Formula & Symmetry & Functional & Remark & Result \\
\hline
BePt2 & P-3m1, #164 & r2SCAN+rVV10 & - & volume of the conventional unit cell 39.09 Å³; number of formula units Z 1; volume per atom 13.03 Å³ \\
NbTaNa2O6 & R3, #146 & PW91 & - & volume of the conventional unit cell (hexagonal axes) 368.1 Å³; number of formula units Z 3 \\
Mg3Ag & Pm-3m & DFT (r2SCAN) & - & volume of the conventional unit cell 79.20 Å³; number of atoms in the cell 4 \\
GaIn3PAs3 & Pmm2, #25 & DFT-PBEsol & - & volume of the conventional unit cell 208.9 Å³; number of atoms in the cell 8 \\
BiRhSb & P2_1/c, #14 & DFT (r2SCAN) & - & volume of the conventional unit cell 282.1 Å³; number of formula units Z 4 \\
ZrAsBr & P3m1, #156 & PBE+D3(BJ) & - & volume of the conventional unit cell 75.84 Å³; number of atoms in the cell 3 \\
Ti2FeRh5 & Pbam & DFT (r2SCAN) & - & volume of the conventional unit cell (16 atoms) 222.7 Å³ \\
AlPd6Ti5 & Immm, #71 & EAM (force field) & doubtful: it relaxed to a cell whose proportions differ from the given one's by over 8% & volume of the conventional unit cell 395.8 Å³; number of atoms in the cell 24 \\
Pb2MgBr5Cl & Cm, #8 & DFT (r2SCAN) & - & volume of the conventional unit cell 567.2 Å³; number of atoms in the cell 18 \\
Mo4AlRuN2 & P-6m2 & MACE-MPA-0 (machine-learned potential) & - & volume of the conventional unit cell 99.88 Å³; number of atoms in the cell 8 \\
MnLa2O2 & I4/mmm, #139 & DFT (r2SCAN) & not the ground state; doubtful: it relaxed to a cell whose proportions differ from the given one's by over 8% & volume of the conventional unit cell 245.9 Å³; number of atoms in the cell 10 \\
Rb2PtSe2O6 & C2/m, #12 & r2SCAN+rVV10 & - & volume of the conventional unit cell (Z = 2) 401.7 Å³ \\
MgMn6O12 & Cc & DFT (r2SCAN) & - & volume of the conventional unit cell (Z = 4) 772.9 Å³ \\
MnS2 & Fd-3m, #227 & SevenNet-0 (machine-learned potential) & - & volume of the conventional unit cell 904.9 Å³; number of atoms in the cell 48 \\
Al3Cu & Pm-3m, #221 & PET-OMAD-S (machine-learned potential) & - & volume of the conventional unit cell (4 atoms) 58.83 Å³; volume per atom 14.71 Å³ \\
Co2PdAsTe & P2_1/m, #11 & SevenNet-0 (machine-learned potential) & - & volume of the conventional unit cell (10 atoms) 172.7 Å³ \\
Ag4C2SO5 & Pm, #6 & DFT-PBEsol & - & volume of the conventional unit cell 164.8 Å³; number of formula units Z 1 \\
HfZr3 & Pmmm & PET-OMat-S (machine-learned potential) & - & volume of the conventional unit cell 92.10 Å³; number of atoms in the cell 4 \\
BiAlO3 & P21/m & DFT (LDA) & - & volume of the conventional unit cell 127.2 Å³; number of formula units Z 2 \\
cubic perovskite BaNbO3 & Pm-3m & DFT (LDA) & - & volume of the conventional unit cell (5 atoms) 66.03 Å³ \\
L10 AlTi & - & DFT-PBEsol & - & volume of the conventional unit cell (2 atoms) 31.50 Å³ \\
Ga2Al3NPAs3 & Cm, #8 & GFN1-xTB (tight binding) & - & volume of the conventional unit cell (20 atoms) 399.0 Å³ \\
Mo2ZrHfO10 & P-1, #2 & r2SCAN+D3(BJ) & - & volume of the conventional unit cell (14 atoms) 218.0 Å³; volume per atom 15.57 Å³ \\
Ag3Ca3As2Sb & P-62m, #189 & DFT (r2SCAN) & - & volume of the conventional unit cell (Z = 1) 202.0 Å³ \\